{"compound": "PbB2O3F2", "space_group": "P31m", "method": "r²SCAN+rVV10", "unit cell volume (Z = 1) [Å³]": 81.76}
{"compound": "Zr₄Mo₄Al₃Ga", "space_group": "Amm2, #38", "method": "DFT (r2SCAN)", "unit cell volume [Å³]": 434.4, "number of atoms in the cell": 24}
{"compound": "Cd2InO", "space_group": "Cmcm", "method": "DFT-PBE", "unit cell volume [Å³]": 320.3, "number of atoms in the cell": 16}
{"compound": "CoScCl₆", "space_group": "C2, #5", "method": "r²SCAN+U+rVV10", "unit cell volume (16 atoms) [Å³]": 366.1}
{"compound": "In6PSb5", "space_group": "Pmm2", "method": "DFT (r2SCAN)", "unit cell volume (Z = 1) [Å³]": 402.4, "volume per atom [Å³]": 33.53}
{"compound": "Na₈PaO₆", "space_group": "R3̄, #148", "method": "r²SCAN+rVV10", "unit cell volume (hexagonal axes) [Å³]": 826.7, "number of formula units Z": 3, "volume per atom [Å³]": 18.37}
{"compound": "lithium tetrathiophosphate", "space_group": "I4̄2m, #121", "method": "DFT (r2SCAN)", "unit cell volume [Å³]": 312.6, "number of atoms in the cell": 16}
{"compound": "NaCuTe", "space_group": "P4/nmm, #129", "method": "DFT (r2SCAN)", "unit cell volume (6 atoms) [Å³]": 135.1}